Calculated properties

| Crystal | Space group | System | Theory | Result |
|---|---|---|---|---|
| triclinic Ca2Fe3O8 | No. 2 | - | r2SCAN+U | bulk modulus divided by modulus of rigidity 2.59; P-wave velocity VP 6.56 km s⁻¹; vt 3.31 km s⁻¹; vm 3.71 km s⁻¹; θD 482 K; lower limit of lattice thermal conductivity 1.4 W/(m K) |
| tetragonal LiPSe4Zn | No. 82 | at a temperature of 300 K | r2SCAN+rVV10 | heat-carrier mean free path (median) 34 nm; median velocity of the phonons responsible for heat conduction 1.7 km s⁻¹; median relaxation time τ of the heat carriers 18 ps |